Computed values

With r2SCAN+U, we obtain for CoOF in Pnma a volume of the conventional unit cell of 136.2 Å³ and a number of atoms in the cell of 12.